DFT results

Within DFT (r2SCAN), the crystalline W3ZrN4/a-HfO2 interface (remark: a learned potential made the glass) is found to have a Φ_m of the separated electrode of 4.520 eV and a work of separation W_sep without relaxation of 1.710 J/m².

Y6BiSb2As3 (space group C2/m, monoclinic) was studied in r²SCAN+rVV10, where its unscreened plasma frequency equals 2.20 eV, its rms Fermi velocity ⟨v_F²⟩^(1/2) equals 6.58 ×10⁵ m/s, its product of electrical resistivity ρ and carrier mean free path λ equals 68.2 ×10⁻¹⁶ Ω m², its lowest Drude plasma frequency equals 2.12 eV, its max. plasma freq. equals 2.28 eV and its ρ × λ (best axis) equals 63.1 ×10⁻¹⁶ Ω m².